- HfSi7C8 (P3m1): PET-OMat-S (machine-learned potential) unit cell volume 178.7 Å³, number of atoms in the cell 16, volume per atom 11.17 Å³
- As6Mo2TaW (Cm, No. 8): PET-MAD-S 1.6 (machine-learned potential) unit cell volume (20 atoms) 362.6 Å³
- SSiTe (P2_1/c, No. 14): rev-vdW-DF2 unit cell volume 345.0 Å³, number of formula units Z 4
- CuPt-type GaInP2: PBEsol unit cell volume (hexagonal axes) 272.5 Å³, number of formula units Z 3, volume per atom 22.71 Å³
- In3IrLa8 (P6_3mc, No. 186): r²SCAN unit cell volume (Z = 2) 769.7 Å³, volume per atom 32.07 Å³
- AlAs3GaIn (P3m1, No. 156): PBEsol+D3(BJ) unit cell volume 143.5 Å³, number of formula units Z 1
- CoCs2Ni2S4 (Fmmm, No. 69): N12 unit cell volume (Z = 4) 880.0 Å³, volume per atom 24.44 Å³
- FeNi14Pt (Amm2, No. 38): EAM (force field) unit cell volume (Z = 2) 354.0 Å³, volume per atom 11.06 Å³
- AlCuTi2 (Pmmm, No. 47): EAM (force field) (remark: doubtful: it relaxed to a cell whose proportions differ from the given one's by over 8%) unit cell volume 64.23 Å³, number of formula units Z 1
- Se3SiTl2 (P-1, No. 2): r²SCAN+rVV10 unit cell volume 343.6 Å³, number of formula units Z 2
- PbSb2Te4 (R-3m, No. 166): rev-vdW-DF2 unit cell volume (hexagonal axes, 21 atoms) 697.8 Å³, volume per atom 33.23 Å³
- H2K2Te (C2/c, No. 15): r²SCAN+SOC unit cell volume 550.4 Å³, number of atoms in the cell 20, volume per atom 27.52 Å³
- Li4Si (P-3m1): HSE06 unit cell volume 94.35 Å³, number of formula units Z 1
- Au2CoFe (P4/nmm, No. 129): r²SCAN unit cell volume 812.0 Å³, number of formula units Z 14
- Np2Se6Tl2Zr (C2/m, No. 12): r²SCAN+rVV10 unit cell volume 671.2 Å³, number of formula units Z 2
- nickel tantalate (NiTa2O6) (Cmmm, No. 65): r²SCAN (remark: not the ground state) unit cell volume (36 atoms) 408.8 Å³, volume per atom 11.35 Å³